Calculated properties

Crystal & Symmetry & Theory & Result \\
\hline
V$_3$CrRu$_4$ & Pmmm, orthorhombic & r2SCAN & 3d orbital population per V atom (occupied states) 3.7; occupied V 3d band center relative to the Fermi level -2.81 eV; 3d orbital population per Cr atom (occupied states) 4.9; occupied Cr 3d band center relative to the Fermi level -2.24 eV; 4d orbital population per Ru atom (occupied states) 7.3; occupied Ru 4d band center relative to the Fermi level -3.44 eV \\
Y$_4$O(NO$_3$)(OH)$_9$ & P2$_1$, monoclinic & r2SCAN & m*$_{DOS}$ (electrons) 22 m0; CB effective density of states at 300 K 2.6e+21 cm^-3; spacing of the two lowest CBs 0.00 eV; m$_h$* 11 m0; m$_{dh}$* 8.1 m0; hole effective density of states (Nv) at 300 K 5.7e+20 cm^-3 \\
Ni4Au2Si7 & C2/m & r2SCAN & elastic modulus c$_{11}$ 253 GPa; elastic modulus c$_{12}$ 90.9 GPa; elastic modulus c$_{13}$ 120 GPa; elastic modulus c$_{22}$ 310 GPa; elastic modulus c$_{23}$ 110 GPa; elastic modulus c$_{33}$ 308 GPa \\
YNbO$_4$ & P2/c, monoclinic & r2SCAN & ε$_∞$ 4.55; frequency of the lowest Γ-point optical mode 138 cm^-1; highest zone-centre phonon wavenumber with the longitudinal-optical (LO) correction 842 cm^-1; lowest IR-active phonon frequency 182 cm^-1; zero-frequency birefringence 0.89 \\